Task: estimate the r2SCAN meta-GGA result for Li3LaSm2Se6 (C2/m) (remark: 4f levels left out).
Answer: energy above hull 12 meV/atom and density 5.20 g/cm³

Task: estimate the r2SCAN meta-GGA result for CrPd4Au (C2/m).
Answer: mean Bader charge (Cr) 1.03 e, mean Bader charge (Pd) -0.18 e and mean Bader charge (Au) -0.31 e

Q: What does r2SCAN meta-GGA give for amorphous Si57H35C8 at 2.213 g/cm³ (remark: a learned potential made the glass)?
A: The static dielectric constant is 13.757.

Task: estimate the r2SCAN meta-GGA result for IrRhPt10 (I4/mmm) (-1.5% (001) biaxial strain).
Answer: density of states within about 0.4 eV of the Fermi level 1.413 states/eV per atom, energy relative to the unstrained cell 7.170 meV/atom and mean in-plane stress, positive in tension -5.298 GPa

Task: estimate the PBEsol+DMFT at 600 K with a fixed double counting result for W7Mo8Co (Pm-3m).
Answer: magnetic ions' share of the states at the poorer edge of the gap by DMFT, taken as 0 if there is no gap or a wide band sets it 0.00 %

Task: estimate the r2SCAN + spin-orbit coupling result for holes in BaWO4 (Cmcm).
Answer: Seebeck coefficient at 300 K (doping 1e+18 per cm³) 752 μV/K, Seebeck coefficient at 300 K (doping 1e+19 per cm³) 554 μV/K, Seebeck coefficient at 300 K (doping 1e+20 per cm³) 361 μV/K and Seebeck coefficient at 300 K (doping 1e+21 per cm³) 194 μV/K

Q: What does r2SCAN meta-GGA give for Sr3Pd3In (Cmcm)?
A: The width of hyperbolic range is 0.00 eV and the mean interband ε2 from 800 to 2500 nm is 34.

Task: estimate the r2SCAN+rVV10 result for amorphous Al70La30 oxide (remark: a learned potential made the glass).
Answer: density 4.305 g/cm³, Young's modulus 105.812 GPa, mean coordination of the cations 5.133, mean bond length 2.084 Å and formation energy -3.399 eV/atom

Task: estimate the HSE06 + spin-orbit coupling result for electron transport in NaVO2F2 (P2_1).
Answer: Seebeck coefficient at 300 K (doping 1e+18 per cm³) -766 μV/K, Seebeck coefficient at 300 K (doping 1e+19 per cm³) -568 μV/K, Seebeck coefficient at 300 K (doping 1e+20 per cm³) -370 μV/K and Seebeck coefficient at 300 K (doping 1e+21 per cm³) -173 μV/K

Task: estimate the r2SCAN meta-GGA result for Sc2MgPd9 (P4/mmm).
Answer: field gradient Vzz (Sc) -0.08 ×10²¹ V/m², field gradient's asymmetry (Sc) 0.00, quadrupole coupling size (Sc) 0.446 MHz, highest NQR line (Sc) 0.096 MHz, field gradient Vzz (Mg) 0.12 ×10²¹ V/m² and field gradient's asymmetry (Mg) 0.00

Q: What does r2SCAN meta-GGA give for LaInF6 (Fm-3m)?
A: The mean Bader basin volume (La) is 19.7 Å³, the mean Bader basin volume (In) is 11.2 Å³ and the mean Bader basin volume (F) is 17.9 Å³.

Task: estimate the r2SCAN+rVV10 result for BaYCuTe3 (Cmcm) (at T = 300 K).
Answer: median speed (heat carriers along the best direction) 1.4 km/s and median lifetime (heat carriers along the best direction) 9.5 ps

Task: estimate the r2SCAN+U result for Rb2UI5Cl (I4mm).
Answer: magnetic moment 0.0 μB per atom

Task: estimate the r2SCAN+rVV10 with HSE06 band edges result for P4mm BaTiO3(110) on Fm-3m SrCl2(110).
Answer: valence offset (film less substrate) 1.57 eV and conduction offset (film less substrate) -1.79 eV

Q: What does evGW0@PBEsol give for Pb4Se3Te (Imm2)?
A: The calculated smallest direct gap is 1.399 eV.

Q: What does r2SCAN+rVV10 with HSE06 band edges give for Ba3SiO5 (001) grown on Ba4Sb2O (001)?
A: The valence offset (film less substrate) is -1.48 eV and the conduction offset (film less substrate) is 2.50 eV.

Q: What does r2SCAN meta-GGA give for FePd6Au (I4_1/amd)?
A: The formation energy is -0.1 eV per atom.

Task: estimate the r2SCAN meta-GGA result for an isolated Sb solute atom in Co7NiSi16 (Fm-3m).
Answer: heat of solution of Sb 1.48 eV, heat of solution of Sb at saturation 1.48 eV and change of volume by one atom of Sb 10.1 Å³

Q: What does rMS-RPBEl give for Cr2InC (R3m)?
A: The formation energy is 0.2 eV per atom.

Q: What does r2SCAN+rVV10 with HSE06 band edges give for a tetragonal MoO2 (100) contact on Sr2Ta2O7 (010) (remark: this method failed a lab check: a barrier's change between two metals on one substrate)?
A: The electron barrier is 3.46 eV and the hole barrier is 0.89 eV.

Q: What does r2SCAN+rVV10 with HSE06 band edges give for O(As) in HgInAsSe (R3m) (under the most favorable growth conditions for the defect)?
A: The formation energy with Fermi level in mid gap is 1.17 eV.

Q: What does r2SCAN meta-GGA give for AgAlGeS4 (I-4)?
A: The mean phonon frequency (Ag) is 72 cm-1, the mean phonon frequency (Al) is 326 cm-1, the mean phonon frequency (Ge) is 207 cm-1 and the mean phonon frequency (S) is 256 cm-1.

Q: What does r2SCAN meta-GGA give for β-NaMnO2?
A: The Neel temperature is 158 K, the mean field temperature is 364 K, the Curie Weiss temperature is -411 K and the magnon bandwidth is 52 meV.
When NaMnO2 (monoclinic, distorted α-NaFeO2 type, C2/m) is measured, the Néel temperature is 45 K (with structural transition to triclinic).

Q: What does r2SCAN+rVV10 with HSE06 band edges give for As(Li) in KLi2AsSe4 (I-42m) (under the most favorable growth conditions for the defect) (remark: further charges may be stable)?
A: The formation energy with Fermi level at valence band top (charge +2) is -0.19 eV, the formation energy with Fermi level at valence band top (charge +1) is 0.60 eV and the formation energy with Fermi level at valence band top (charge 0) is 1.59 eV.

Q: What does r2SCAN+rVV10 shifted to the HSE06 gap give for C14H10Cl2N4 (C2/c)?
A: The onset of direct absorption at 1 per μm is 3.61 eV, the calculated onset above band gap is 0.12 eV, the onset of direct absorption at 10 per μm is 4.00 eV, the direct absorption at 589 nm is 0.00 per μm and the efficiency of an ideal solar cell 0.5 μm thick by direct absorption is 0.7 %.

Q: What does rVV10 give for CuCOBr (Pmn2_1) (remark: without LO-TO splitting)?
A: The highest zone-center phonon is 2054 cm⁻¹.

Q: What does r2SCAN meta-GGA give for the T′-La2PdO4(103) surface (terminated by half a plane of O over O and La)?
A: The work function is 4.7 eV.

Task: estimate the r2SCAN+rVV10 result for C14H26MgO20S2 (P-1).
Answer: energy above hull 102 meV/atom, cohesive energy 4.58 eV/atom and density 1.70 g/cm³

Task: estimate the r2SCAN meta-GGA result for Mo2As2P (Imm2) (Imm2 ordering, 30% unlike pairs).
Answer: lattice constant a 3.397 Å, lattice constant b 17.09 Å, lattice constant c 5.880 Å, density 7.254 g/cm³ and mean distance to the nearest neighbour 2.393 Å

Task: estimate the WC result for Mn5Ge (P-3m1).
Answer: magnetic moment 2.6 μB per atom

Q: What does r2SCAN meta-GGA give for WMoB (Fmmm)?
A: The volume is 12 Å³ per atom.

Task: estimate the r2SCAN meta-GGA result for AcSeS (P2_1/c).
Answer: r2SCAN gap without the coupling 0.46 eV